monoclinic Ca2WO5 [P21/c] by r²SCAN -> elastic constant (C11) 288 GPa, elastic constant (C12) 71.3 GPa, elastic constant (C13) 58.4 GPa, elastic constant (C22) 222 GPa, elastic constant (C23) 65.1 GPa, elastic constant (C33) 225 GPa
trigonal Cs2NaRhH6 [P-3m1] by r²SCAN -> elastic constant (C11) 26.0 GPa, elastic constant (C12) 9.4 GPa, elastic constant (C13) -2.0 GPa, elastic constant (C33) 45.0 GPa, elastic constant (C44) 3.2 GPa, elastic constant (C14) 0.3 GPa
beta-magnesium chloride by r2SCAN+rVV10 -> elastic constant (C11) 77.6 GPa, elastic constant (C12) 19.7 GPa, elastic constant (C13) 7.5 GPa, elastic constant (C33) 24.6 GPa, elastic constant (C44) 5.9 GPa, elastic constant (C14) -1.7 GPa
triclinic C9H9CuNO2S [P-1] by r2SCAN+rVV10 -> elastic constant (C45) 2.6 GPa, elastic constant (C46) 2.2 GPa, elastic constant (C56) -0.3 GPa
monoclinic niobium dioxide [C2] by r²SCAN -> elastic constant (C11) 211 GPa, elastic constant (C12) 117 GPa, elastic constant (C13) 92.1 GPa, elastic constant (C22) 310 GPa, elastic constant (C23) 82.3 GPa, elastic constant (C33) 257 GPa
hexagonal Ti2RhAuAl2 [P-6m2] by r²SCAN -> elastic constant (C11) 280 GPa, elastic constant (C12) 135 GPa, elastic constant (C13) 89.8 GPa, elastic constant (C33) 197 GPa, elastic constant (C44) 36.6 GPa
triclinic C13H16F3NO [P-1] by r2SCAN+rVV10 -> elastic constant (C45) 0.6 GPa, elastic constant (C46) -1.8 GPa, elastic constant (C56) -0.9 GPa
monoclinic Na3Sc(BO3)2 [P21/c] by r²SCAN -> elastic constant (C11) 195 GPa, elastic constant (C12) 80.5 GPa, elastic constant (C13) 42.2 GPa, elastic constant (C22) 245 GPa, elastic constant (C23) 53.2 GPa, elastic constant (C33) 98.0 GPa
monoclinic Lu2NiMnO6 [P21/c] by r2SCAN+U -> elastic constant (C46) 0.4 GPa
monoclinic Mg8Pt2Au [C2/m] by r²SCAN -> elastic constant (C46) 1.8 GPa
orthorhombic ordered AgGe0.5Si0.5S2 [Pmn21] by r²SCAN -> elastic constant (C44) 6.6 GPa, elastic constant (C55) 16.7 GPa, elastic constant (C66) 10.1 GPa
monoclinic Co8O2(AsO6)(AsO4)2 [C2/m] by r2SCAN+U -> elastic constant (C46) -8.9 GPa
Pb2(C2O4)Cl2 [C2/m] by r²SCAN -> elastic constant (C11) 70.4 GPa, elastic constant (C12) 19.3 GPa, elastic constant (C13) 26.7 GPa, elastic constant (C22) 69.8 GPa, elastic constant (C23) 18.3 GPa, elastic constant (C33) 58.2 GPa
orthorhombic ZrCuGa [Imm2] by r²SCAN -> elastic constant (C44) 85.2 GPa, elastic constant (C55) 90.7 GPa, elastic constant (C66) 85.6 GPa
KC6O3NH2Cl2 [P-1] by r2SCAN+rVV10 -> elastic constant (C24) -3.1 GPa, elastic constant (C25) -1.1 GPa, elastic constant (C26) 6.2 GPa, elastic constant (C34) -6.3 GPa, elastic constant (C35) -1.3 GPa, elastic constant (C36) 3.2 GPa
La12Ni6P [Im-3] by r²SCAN -> elastic constant (C11) 40.4 GPa, elastic constant (C12) 31.1 GPa, elastic constant (C44) 0.3 GPa
tetragonal MoIrZn [P4mm] by r²SCAN -> elastic constant (C11) 466 GPa, elastic constant (C12) 84.2 GPa, elastic constant (C13) 152 GPa, elastic constant (C33) 258 GPa, elastic constant (C44) 146 GPa, elastic constant (C66) 98.0 GPa
monoclinic SrIn(PO4)2 [C2/m] by r²SCAN -> elastic constant (C11) 79.0 GPa, elastic constant (C12) 32.7 GPa, elastic constant (C13) 31.9 GPa, elastic constant (C22) 161 GPa, elastic constant (C23) 67.5 GPa, elastic constant (C33) 115 GPa
hexagonal HfRhGe [P-62m] by r²SCAN -> elastic constant (C11) 297 GPa, elastic constant (C12) 126 GPa, elastic constant (C13) 153 GPa, elastic constant (C33) 272 GPa, elastic constant (C44) 92.7 GPa
orthorhombic Tb2Mg3Ni2 [Cmmm] by r²SCAN -> elastic constant (C44) 28.6 GPa, elastic constant (C55) 41.1 GPa, elastic constant (C66) 46.6 GPa
monoclinic YMoB3 [P21/m] by r²SCAN -> elastic constant (C11) 410 GPa, elastic constant (C12) 68.4 GPa, elastic constant (C13) 117 GPa, elastic constant (C22) 483 GPa, elastic constant (C23) 92.4 GPa, elastic constant (C33) 388 GPa
CaLaPdAg [F-43m] by r²SCAN -> elastic constant (C11) 88.9 GPa, elastic constant (C12) 44.6 GPa, elastic constant (C44) 19.4 GPa
monoclinic Cu2SiTe3 [Cc] by r2SCAN+rVV10 and r2SCAN -> elastic constant (C11) 110 GPa, elastic constant (C12) 41.5 GPa, elastic constant (C13) 35.5 GPa, elastic constant (C22) 110 GPa, elastic constant (C23) 36.4 GPa, elastic constant (C33) 109 GPa
orthorhombic ScHfZr4 [Immm] by r²SCAN -> elastic constant (C11) 185 GPa, elastic constant (C12) 37.0 GPa, elastic constant (C13) 57.8 GPa, elastic constant (C22) 218 GPa, elastic constant (C23) 36.5 GPa, elastic constant (C33) 186 GPa